Simulation summary

Ge2SSe (space group Pmc21, orthorhombic), ultrathin sheet, 1 layer | DFT (LDA) (remark: doubtful: it includes the strain energy of another functional's geometry) | cleavage energy: 0.48 J/m^2
CdPbO2 (space group P4mm, tetragonal), ultrathin sheet, 4 layers | rev-vdW-DF2 | cleavage energy: 0.37 J/m^2
MoSTe (space group R3m, rhombohedral), ultrathin sheet, 1 layer | PET-OMat-S+D3(BJ) (machine-learned potential) | cleavage energy: 0.64 J/m^2
Zr3SnS8 (space group P-3m1, trigonal), ultrathin sheet, 3 layers | PBE+D3(BJ) | cleavage energy: 0.41 J/m^2